DFT results

Formula; Symmetry; System; Theory; Remark; Result
Zr2RuHg; P4/mmm, no. 123; -; PBEsol; -; "DOS near E_F (about ±0.2 eV) 0.710 states/eV per atom; average Fermi velocity 3.523 10⁵ m/s; G_Hill 43.92 GPa; modulus of elasticity (Hill average) 119.7 GPa; elastic tensor component C11 224.2 GPa; elastic tensor component C12 102.2 GPa"
SrBa3Au4; P3m1, no. 156; lattice fixed to that of SrCa3Au4; PBEsol; -; "DOS near E_F (about ±0.2 eV) 0.668 states/eV per atom; G_Hill 9.41 GPa; modulus of elasticity (Hill average) 25.32 GPa; elastic tensor component C11 88.96 GPa; elastic tensor component C12 69.78 GPa; elastic tensor component C13 24.11 GPa"
Ta2V; I4/mmm, no. 139; -; LDA; -; "DOS near E_F (about ±0.2 eV) 1.450 states/eV per atom; average Fermi velocity 4.155 10⁵ m/s"
Cr2BiTe6; P-31m; -; LDA; -; "DOS near E_F (about ±0.2 eV) 0.526 states/eV per atom; DOS spin polarization near E_F -1.70 %; maximum local spin moment 2.276 μ_B"
Ru2Si; P-62m, no. 189; -; PBEsol; -; DOS near E_F (about ±0.2 eV) 0.761 states/eV per atom
TiZrTaSe6; P3m1, no. 156; ε_biax = +1.5% in the (0001) plane, all other strains zero; HSE06; -; DOS near E_F (about ±0.2 eV) 0.308 states/eV per atom
W2Ti; Cmcm, no. 63; -; HSE06; -; DOS near E_F (about ±0.2 eV) 0.707 states/eV per atom
Sr4SbAs; P4/mmm, no. 123; -; HSE06; -; "DOS near E_F (about ±0.2 eV) 0.407 states/eV per atom; G_Hill 17.77 GPa; modulus of elasticity (Hill average) 44.95 GPa; elastic tensor component C11 54.08 GPa; elastic tensor component C12 28.82 GPa; elastic tensor component C13 12.65 GPa"
La2Cu2AlGa5; Amm2; -; PBEsol; -; DOS near E_F (about ±0.2 eV) 0.342 states/eV per atom
ScPt5Sb; P4/mmm, no. 123; at 3 gigapascals; PBEsol; -; DOS near E_F (about ±0.2 eV) 0.156 states/eV per atom
Sr2Ag3Al; Cm; on the lattice of Sr2Zn3Al; N12; -; DOS near E_F (about ±0.2 eV) 0.594 states/eV per atom
MgHf2C; P6_3/mmc, no. 194; lattice fixed to that of MgTi2C; sX-LDA; -; DOS near E_F (about ±0.2 eV) 0.581 states/eV per atom
LaIn2Ge2; P-3m1; -; LDA; -; DOS near E_F (about ±0.2 eV) 0.416 states/eV per atom
Ba2PtNiS6; Fm-3m, no. 225; at 3 gigapascals; r²SCAN; -; DOS near E_F (about ±0.2 eV) 1.022 states/eV per atom
CaAuCuGe2; I-4m2, no. 119; (1 0 0)-oriented surface, 10.6 Å thick; mBEEF; -; DOS near E_F (about ±0.2 eV) 0.429 states/eV per atom
Sr2RhGa6; P-3m1, no. 164; (10-10)-oriented surface, 20.8 Å thick; WC; -; DOS near E_F (about ±0.2 eV) 0.413 states/eV per atom
HfAu; P4/nmm, no. 129; lattice fixed to that of TaAu; WC; -; DOS near E_F (about ±0.2 eV) 0.606 states/eV per atom
NbPt5Pd2; I4/mmm, no. 139; -; PBEsol; -; DOS near E_F (about ±0.2 eV) 0.948 states/eV per atom
SbOI3; C2/m, no. 12; -; r²SCAN+D3(BJ); -; DOS near E_F (about ±0.2 eV) 0.426 states/eV per atom
AgInBi; R3m, no. 160; -; r²SCAN+rVV10; -; DOS near E_F (about ±0.2 eV) 0.363 states/eV per atom
NbTa2Mo; Fm-3m, no. 225; lattice fixed to that of NbW2Mo; rSCAN; -; "DOS near E_F (about ±0.2 eV) 0.985 states/eV per atom; average Fermi velocity 6.465 10⁵ m/s"
Ta2Nb3Ti2; R-3m; on the lattice of Ta2W3Ti2; PBEsol; -; DOS near E_F (about ±0.2 eV) 1.598 states/eV per atom
ScCu4Al; F-43m, no. 216; -; SCAN; -; DOS near E_F (about ±0.2 eV) 0.154 states/eV per atom
BaSrHg2Sb2; P-3m1, no. 164; at 2 gigapascals; SOGGA; -; DOS near E_F (about ±0.2 eV) 0.336 states/eV per atom
Y3Ni2Ag3; P-62m, no. 189; +2% equibiaxial strain in (0001); r²SCAN; doubtful: the average over energy may be far from the value at the Fermi level itself, and can even change the other way; DOS near E_F (about ±0.2 eV) 0.718 states/eV per atom
TiMo2Si3Ge3; C2, no. 5; -; HSE06; -; DOS near E_F (about ±0.2 eV) 0.181 states/eV per atom
MoRu2Ni2; I4mm, no. 107; (1 1 0)-oriented surface, 7.4 Å thick; r²SCAN+rVV10; -; DOS near E_F (about ±0.2 eV) 1.384 states/eV per atom
TiNiCu; Cmcm, no. 63; -; PBEsol; -; DOS near E_F (about ±0.2 eV) 0.941 states/eV per atom
Mg2ScSn; P4/mmm; -; HSE06; -; "DOS near E_F (about ±0.2 eV) 0.292 states/eV per atom; average Fermi velocity 8.075 10⁵ m/s"
SrMgZnGe2; I-4m2, no. 119; (1 0 0)-oriented surface, 6.6 Å thick; r²SCAN; doubtful; DOS near E_F (about ±0.2 eV) 0.435 states/eV per atom
ZrPdCu; I4mm, no. 107; -; LDA; -; "DOS near E_F (about ±0.2 eV) 0.511 states/eV per atom; average Fermi velocity 4.174 10⁵ m/s"
GeSc2SeTe3; R3m, no. 160; -; r²SCAN+rVV10; -; DOS near E_F (about ±0.2 eV) 0.107 states/eV per atom